{"compound": "HfCoAs", "space_group": "Pnma", "method": "the RPA on formation and cohesion (on r2SCAN's orbitals)", "cohesive energy E_coh from ACFDT-RPA [eV/atom]": 5.28}
{"compound": "zirconium titanate", "space_group": "P2/c", "method": "the RPA on formation and cohesion (on r2SCAN's orbitals)", "cohesive energy E_coh from ACFDT-RPA [eV/atom]": 6.84}
{"compound": "GaMg7", "space_group": "P-6m2", "method": "the RPA on formation and cohesion (on r2SCAN's orbitals)", "cohesive energy E_coh from ACFDT-RPA [eV/atom]": 1.56, "formation energy from exact exchange plus RPA correlation (EXX+RPA) [eV/atom]": -0.02}
{"compound": "Sr4NaB3N6", "space_group": "Im-3m", "method": "the RPA on formation and cohesion (on r2SCAN's orbitals)", "cohesive energy E_coh from ACFDT-RPA [eV/atom]": 4.95, "formation energy from exact exchange plus RPA correlation (EXX+RPA) [eV/atom]": -1.20}
{"compound": "CuPt3Hf2", "space_group": "P4mm", "method": "the RPA on formation and cohesion (on r2SCAN's orbitals)", "cohesive energy E_coh from ACFDT-RPA [eV/atom]": 6.40, "formation energy from exact exchange plus RPA correlation (EXX+RPA) [eV/atom]": -0.956}
{"compound": "Au2Pd", "space_group": "P-3m1", "method": "the RPA on formation and cohesion (on r2SCAN's orbitals)", "cohesive energy E_coh from ACFDT-RPA [eV/atom]": 3.42, "formation energy from exact exchange plus RPA correlation (EXX+RPA) [eV/atom]": -0.041}
{"compound": "ZnMgSeS", "space_group": "P3m1", "method": "the RPA on formation and cohesion (on r2SCAN's orbitals)", "cohesive energy E_coh from ACFDT-RPA [eV/atom]": 3.19, "formation energy from exact exchange plus RPA correlation (EXX+RPA) [eV/atom]": -1.294}